| Compound | Symmetry | Theory | Result |
|---|---|---|---|
| Ba$_{8}$Bi$_{5}$Sb | #82 | r²SCAN+rVV10 | volume of the unit cell (28 atoms) 1180 Å³ |
| Ba$_{3}$SSe$_{2}$ | #71 | DFT (r2SCAN) | volume of the conventional unit cell 426.1 Å³; number of atoms in the cell 12 |
| Ta$_{4}$IrMg$_{3}$ | #47 | DFT (r2SCAN) | volume of the conventional unit cell (Z = 1) 139.9 Å³ |
| silicon disulfide (SiS$_{2}$) | #33 | DFT (PBEsol) | unit-cell volume 257.5 Å³; number of formula units Z 4 |
| KLiPb$_{2}$Cl$_{6}$ | #123 | DFT (PBE) | conventional cell volume 363.3 Å³; number of formula units Z 1 |
| AlSi$_{3}$N$_{5}$ | #11 | DFT (r2SCAN) | volume of the unit cell 769.7 Å³; number of atoms in the cell 72; volume per atom 10.69 Å³ |
| AgIn | #123 | PET-OMat-S (machine-learned potential) | unit cell volume (Z = 1) 42.09 Å³ |
| MnFeAu4Ga2 | P4/mmm | DFT (r2SCAN) | unit cell volume (Z = 1) 129.1 Å³; volume per atom 16.14 Å³ |